Simulation summary

Ba2PdAu3Zn4 (#115)
functional: DFT-r2SCAN
volume per atom: 22.2 Å³/atom

W2S3O3 (C2/m)
functional: r²SCAN+rVV10
electronic DOS in a window of about ±0.4 eV centered on the Fermi energy: 0.140 states/eV per atom

MgLaAg2Al (#119)
functional: DFT-HSE06
electronic DOS in a window of about ±0.2 eV centered on the Fermi energy: 0.610 states/eV per atom

Ca2NCl (#166)
functional: DFT-HSE06
calculated E_g (direct): 3.51 eV
calculated energy gap including spin-orbit interaction: 3.51 eV

W5P4 (I4/m)
functional: DFT-r2SCAN
electron occupation of the 5d subshell per tungsten atom: 5.2
tungsten 5d band centre (filled states only, Fermi level at zero): -3.65 eV
electron occupation of the 3p subshell per phosphorus atom: 3.4
phosphorus 3p band centre (filled states only, Fermi level at zero): -4.94 eV

BaYAuSi3 (#69)
functional: DFT-r2SCAN
plasma frequency: 2.76 eV
square root of the mean-square Fermi velocity: 3.68 ×10⁵ m/s
product of electrical resistivity ρ and carrier mean free path λ: 26.4 ×10⁻¹⁶ Ω m²
ω_p,min: 2.15 eV
Drude plasma energy (maximum over directions): 3.41 eV
electrical resistivity times electron mean free path (ρ·λ) for transport along the best axis: 17.8 ×10⁻¹⁶ Ω m²

Pd14PtAl (Amm2)
functional: DFT-r2SCAN
modulus of the Pt atomic spin moment with SO coupling: 0.21 Bohr magnetons
total spin moment M_spin with spin–orbit coupling (SOC): 3.09 μB per formula unit

Ba2TmCu3O6 (#123)
functional: r²SCAN+U
Bader partial charge averaged over Ba sites: 1.53 e
Bader partial charge averaged over Tm sites: 2.22 e
Bader partial charge averaged over Cu sites: 0.86 e
Bader partial charge averaged over O sites: -1.31 e

In2Ga3N2As3 (Imm2)
functional: MACE-MPA-0 (machine-learned potential)
remark: doubtful: it relaxed to a cell whose proportions differ from the given one's by over 8%
Debye temperature Θ_D from the average sound velocity: 258.9 K

La2CoPN (#11)
functional: DFT-r2SCAN
magnetic moment per atom: 0.00 μB per atom

Ni2Si(P2O7)2 (#15), at a temperature of 600 K
functional: r²SCAN+U
single-grain lattice thermal conductivity κ_l (a axis, 100 nm grain): 1.8 W m⁻¹ K⁻¹
intragranular κ_lat along the b axis (grain size 100 nm): 1.8 W m⁻¹ K⁻¹
lattice thermal conductivity along the c axis within a single 100 nm grain: 1.9 W m⁻¹ K⁻¹

27H-SiC (#156)
functional: DFT-r2SCAN
remark: signs depend on the cell's orientation
SHG coefficient d33: 10.1 pm/V
SHG coefficient d31: -5.76 pm/V
SHG coefficient d22: -0.89 pm/V